Calculated properties

## Sn₃PtLa₂ (No. 25)
r2SCAN results
Fermi-level density of states g(EF) in the presence of SOC: 0.46 per eV per atom

## Ni4Pt3 (I4/mmm)
r2SCAN results
minimum Ni–Ni interatomic distance: 2.43 Å
Ni–Pt nearest-neighbor distance: 2.60 Å

## Mn₂VC (001) (No. 62)
r2SCAN results
work function φ: 4.21 eV

## SrIBr (strontium bromoiodide) (No. 12)
r2SCAN+rVV10 results
E_hull: 71 meV/atom
energy of cohesion: 3.77 eV per atom
density: 3.95 g/cc
heat of formation with spin-orbit effects included: -2.131 eV per atom

## InBa₂SbTe₅ (No. 62)
r2SCANh results
calculated band gap: 1.37 eV

## CsK₂HoP₂O₈ (No. 164)
r2SCAN results
cesium phonon band centre: 66 cm⁻¹
potassium phonon band centre: 126 cm⁻¹
holmium phonon band centre: 145 cm⁻¹
phosphorus phonon band centre: 645 cm⁻¹
oxygen phonon band centre: 467 cm⁻¹

## SnVS₃Se (No. 46), -2% biaxial strain parallel to (001)
PBEsol+DMFT results
maximum PM-phase persistent d-shell moment: 0.834 Bohr magnetons
maximum equal-time d-shell moment: 1.912 Bohr magnetons
ratio of the quasiparticle effective mass to the band mass: 1.784

## V5CoPt4 (P4/mmm)
r2SCAN results
bulk modulus B: 210 GPa